tetragonal Sr₂Eu₂Sb₂O (space group I4/mmm, no. 139) was studied in DFT-PBEsol, where its energy to promote an f electron to empty band states (Hubbard-I limit) equals 1.2 eV.
Within DFT-PBEsol, triclinic EuMoO₄Cl (space group P1̄, no. 2) is found to have an energy to promote an f electron to empty band states (Hubbard-I limit) of 8.2 eV.
tetragonal USbS (space group I4/mmm, no. 139) was studied in DFT-PBEsol, where its energy to promote an f electron to empty band states (Hubbard-I limit) equals 1.3 eV.
GdSI (space group Pmmn) was studied in DFT-PBEsol, where its energy to promote an f electron to empty band states (Hubbard-I limit) equals 9.1 eV.